Computed values

Sn2VTiS8 in P-3m1, #164, -1.2% equibiaxial strain in (0001) / PBEsol+DMFT / largest lasting moment of a d shell in the paramagnet: 0.916 μB / largest instantaneous moment of a d shell: 1.915 μB / mass enhancement of the quasiparticles: 1.833
Ni2Ca3O5 in Cmmm, #65 / PBEsol+DMFT / largest lasting moment of a d shell in the paramagnet: 1.748 μB / largest instantaneous moment of a d shell: 1.826 μB
HgCrTe4 in P2/m, #10 / PBEsol+DMFT / largest lasting moment of a d shell in the paramagnet: 3.094 μB / largest instantaneous moment of a d shell: 3.364 μB
ScNbN2 in R3m / PBEsol+DMFT / largest lasting moment of a d shell in the paramagnet: 0.000 μB / largest instantaneous moment of a d shell: 1.569 μB
mawsonite SnFe2Cu6S8 / PBEsol+DMFT (remark: not the ground state) / largest lasting moment of a d shell in the paramagnet: 2.784 μB / largest instantaneous moment of a d shell: 2.971 μB
RhCoZr4 in P4/mmm, #123, superlattice, 1/1 stacking / PBEsol+DMFT / largest lasting moment of a d shell in the paramagnet: 0.620 μB / largest instantaneous moment of a d shell: 1.542 μB / mass enhancement of the quasiparticles: 1.408
VPt2Al4 in R-3m / PBEsol+DMFT (remark: not the ground state) / largest lasting moment of a d shell in the paramagnet: 2.475 μB / largest instantaneous moment of a d shell: 2.898 μB
InLaPd2 in R-3m / PBEsol+DMFT / largest lasting moment of a d shell in the paramagnet: 0.014 μB / largest instantaneous moment of a d shell: 0.700 μB / mass enhancement of the quasiparticles: 1.009